DFT results

He2CaZrF6 [Fm-3m] was studied in r2SCAN meta-GGA, where its conduction-band effective mass equals 4.30 m₀. OsTlBr6 [R-3m] (uniaxial strain ε = +1.5% along [11-20]) was studied in r2SCANh, where its calculated VBM–CBM gap equals 1.40 eV. Rb3Ti2Br9 [Cmc2_1] was studied in r2SCAN+U+rVV10, where its net magnetization equals 0.053 T. Within r2SCAN meta-GGA, CaRuIn5 [P4/mmm] is found to have an electric field gradient V_zz at Ca of -0.06 ×10²¹ V/m², a Ca quadrupolar asymmetry parameter η_Q of 0.00, a size of the Ca NMR quadrupolar coupling C_Q of 0.056 MHz and a highest Ca NQR frequency of 0.012 MHz.